{"formula": "SiP2O6F2", "sg": "P-3", "case": "+0.75% biaxial strain in the (0001) plane", "xc": "HLE16", "me* [m_e]": 0.90}
{"formula": "HfHTeBr", "sg": "R3m", "xc": "r2SCAN+rVV10", "calculated 1L band gap [eV]": 2.15, "calculated minimum vertical band gap of the free-standing layer [eV]": 2.30}
{"formula": "In3Zn8Ba3", "sg": "No. 71", "xc": "r2SCAN", "maximum ρλ over the transport axes [×10⁻¹⁶ Ω m²]": 28.7}
{"formula": "CsLa3CBr6", "sg": "C2/m", "xc": "HSE06", "calculated Eg^dir [eV]": 0.98, "calculated SOC-corrected band gap [eV]": 0.87}
{"formula": "FeCu5", "sg": "No. 65", "xc": "HSE06", "net magnetization [μ_B/atom]": 0.58}
{"formula": "glassy Sn–Zn–Zr–O (17.4 at.% Sn, 11.1 at.% Zn, 8.5 at.% Zr and 63 at.% O)", "xc": "r2SCAN+rVV10", "remark": "a learned potential made the glass", "mass density [g/cm3]": 6.10}
{"formula": "NbGa2Sr3O9", "sg": "No. 164", "xc": "r2SCAN", "calculated band gap Eg [eV]": 0.00}
{"formula": "YCu4In", "sg": "F-43m", "case": "electrons", "xc": "HSE06+SOC", "thermoelectric power at room temperature and a carrier density of 1e+18 cm⁻³ [μV/K]": 6, "thermoelectric power at room temperature and a carrier density of 1e+19 cm⁻³ [μV/K]": -5, "thermoelectric power at room temperature and a carrier density of 1e+20 cm⁻³ [μV/K]": -40}
{"formula": "Al2PtNiCo3Ti3", "sg": "No. 8", "case": "under uniaxial strain of -3.6% in the [010] direction", "xc": "BEEF-vdW", "calculated band gap Eg [eV]": 0.00}
{"formula": "C5H16Cl2O9P2Zn", "sg": "No. 2", "xc": "r2SCAN+rVV10", "formation energy relative to the convex hull [meV/atom]": 146, "cohesive energy Ec [eV/atom]": 4.12, "ρ [g/cm3]": 2.02}
{"formula": "Sr0.255Pb0.745S", "sg": "No. 225", "case": "random alloy", "xc": "r2SCAN+rVV10", "cell volume per atom [Å³/atom]": 26.5}
{"formula": "GaIrSc2", "sg": "No. 123", "xc": "r2SCAN", "⟨V_Bader⟩(Sc) [Å³]": 10.5, "⟨V_Bader⟩(Ir) [Å³]": 27.4, "⟨V_Bader⟩(Ga) [Å³]": 21.4}
{"formula": "VNi14Ge", "sg": "P4/mmm", "xc": "r2SCAN", "principal EFG component Vzz at the V site [×10²¹ V/m²]": -1.12, "asymmetry parameter η of the V EFG tensor": 0.00, "magnitude of the V quadrupole coupling constant [MHz]": 1.41, "highest pure quadrupole resonance frequency of vanadium [MHz]": 0.301, "principal EFG component Vzz at the Ge site [×10²¹ V/m²]": -0.24, "asymmetry parameter η of the Ge EFG tensor": 0.00}
{"formula": "(001) MgK2H4 surface", "sg": "No. 139", "case": "film 20.1 angstroms in thickness", "xc": "PBEsol", "remark": "doubtful: the cell may not be fully relaxed", "γ_surf [J/m²]": 0.14}
{"formula": "ordered Rb0.5Na0.5GaBr4", "sg": "No. 148", "xc": "HSE06", "calculated band gap Eg [eV]": 4.79}
{"formula": "ordered AlP0.5Sb0.5", "sg": "No. 40", "xc": "r2SCAN", "cell volume per atom [Å³/atom]": 24.7}